First-principles data

monoclinic La<sub>2</sub>PdSn<sub>3</sub> in Cm; DFT-r2SCAN; La 5d PDOS at E<sub>F</sub> (states/eV/La atom) 0.77; La 4f PDOS at E<sub>F</sub> (states/eV/La atom) 0.086; Pd 4d PDOS at E<sub>F</sub> (states/eV/Pd atom) 0.18; Sn 5s PDOS at E<sub>F</sub> (states/eV/Sn atom) 0.037; Sn 5p PDOS at E<sub>F</sub> (states/eV/Sn atom) 0.33
tetragonal KTcP in P4/nmm; r2SCAN+rVV10; Tc 4d PDOS at E<sub>F</sub> (states/eV/Tc atom) 1.46; P 3p PDOS at E<sub>F</sub> (states/eV/P atom) 0.20
monoclinic Ti<sub>8</sub>BiSb<sub>2</sub> in C2/m; DFT-r2SCAN; Ti 3d PDOS at E<sub>F</sub> (states/eV/Ti atom) 0.67; Bi 6s PDOS at E<sub>F</sub> (states/eV/Bi atom) 0.005; Bi 6p PDOS at E<sub>F</sub> (states/eV/Bi atom) 0.062; Sb 5s PDOS at E<sub>F</sub> (states/eV/Sb atom) 0.009; Sb 5p PDOS at E<sub>F</sub> (states/eV/Sb atom) 0.086
tetragonal TiPd<sub>6</sub>Pt in P4/mmm; DFT-r2SCAN; Ti 3d PDOS at E<sub>F</sub> (states/eV/Ti atom) 0.67; Pd 4d PDOS at E<sub>F</sub> (states/eV/Pd atom) 0.80; Pt 5d PDOS at E<sub>F</sub> (states/eV/Pt atom) 1.31
orthorhombic Au<sub>2</sub>In in Cmc2<sub>1</sub>; DFT-r2SCAN; Au 5d PDOS at E<sub>F</sub> (states/eV/Au atom) 0.060; In 5s PDOS at E<sub>F</sub> (states/eV/In atom) 0.11; In 5p PDOS at E<sub>F</sub> (states/eV/In atom) 0.33
orthorhombic CaCu<sub>6</sub>Zn<sub>6</sub> in Immm; DFT-r2SCAN; Ca 3d PDOS at E<sub>F</sub> (states/eV/Ca atom) 0.51; Cu 3d PDOS at E<sub>F</sub> (states/eV/Cu atom) 0.076; Zn 3d PDOS at E<sub>F</sub> (states/eV/Zn atom) 0.006
trigonal SrMg<sub>3</sub>Al<sub>8</sub> in P3m1; DFT-r2SCAN; Sr 4d PDOS at E<sub>F</sub> (states/eV/Sr atom) 0.45; Al 3p PDOS at E<sub>F</sub> (states/eV/Al atom) 0.35
hexagonal Ca<sub>3</sub>OsN<sub>3</sub> in P6<sub>3</sub>/m; DFT-r2SCAN; Ca 3d PDOS at E<sub>F</sub> (states/eV/Ca atom) 0.20; Os 5d PDOS at E<sub>F</sub> (states/eV/Os atom) 0.61; N 2p PDOS at E<sub>F</sub> (states/eV/N atom) 0.13
Y3IrPt2In2Sn in Amm2; DFT-r2SCAN; Y 4d PDOS at E<sub>F</sub> (states/eV/Y atom) 0.87; Ir 5d PDOS at E<sub>F</sub> (states/eV/Ir atom) 0.55; Pt 5d PDOS at E<sub>F</sub> (states/eV/Pt atom) 0.18; In 5s PDOS at E<sub>F</sub> (states/eV/In atom) 0.023; In 5p PDOS at E<sub>F</sub> (states/eV/In atom) 0.69; Sn 5s PDOS at E<sub>F</sub> (states/eV/Sn atom) 0.022
cubic BaFeAl<sub>3</sub> in Pm-3m; DFT-r2SCAN; Ba 5d PDOS at E<sub>F</sub> (states/eV/Ba atom) 0.59; Fe 3d PDOS at E<sub>F</sub> (states/eV/Fe atom) 0.46; Al 3p PDOS at E<sub>F</sub> (states/eV/Al atom) 0.14
rhombohedral niobium disulfide (NbS<sub>2</sub>) in R-3m; r2SCAN+rVV10; Nb 4d PDOS at E<sub>F</sub> (states/eV/Nb atom) 1.32; S 3p PDOS at E<sub>F</sub> (states/eV/S atom) 0.23
monoclinic Pt<sub>7</sub>Zn<sub>3</sub> in C2/m; DFT-r2SCAN; Pt 5d PDOS at E<sub>F</sub> (states/eV/Pt atom) 0.75; Zn 3d PDOS at E<sub>F</sub> (states/eV/Zn atom) 0.010
SrMg5In6 in Cmmm; DFT-r2SCAN; Sr 4d PDOS at E<sub>F</sub> (states/eV/Sr atom) 0.57; In 5s PDOS at E<sub>F</sub> (states/eV/In atom) 0.085; In 5p PDOS at E<sub>F</sub> (states/eV/In atom) 0.50
La6CuSe5 in C2/m; r2SCAN+rVV10; La 5d PDOS at E<sub>F</sub> (states/eV/La atom) 0.78; La 4f PDOS at E<sub>F</sub> (states/eV/La atom) 0.13; Cu 3d PDOS at E<sub>F</sub> (states/eV/Cu atom) 0.063; Se 4p PDOS at E<sub>F</sub> (states/eV/Se atom) 0.078
monoclinic AgAu<sub>2</sub>Zn<sub>6</sub> in C2/m; DFT-r2SCAN; Ag 4d PDOS at E<sub>F</sub> (states/eV/Ag atom) 0.031; Au 5d PDOS at E<sub>F</sub> (states/eV/Au atom) 0.049; Zn 3d PDOS at E<sub>F</sub> (states/eV/Zn atom) 0.005
orthorhombic LiCaGe in Pnma; DFT-r2SCAN; Ca 3d PDOS at E<sub>F</sub> (states/eV/Ca atom) 0.45; Ge 4s PDOS at E<sub>F</sub> (states/eV/Ge atom) 0.013; Ge 4p PDOS at E<sub>F</sub> (states/eV/Ge atom) 1.19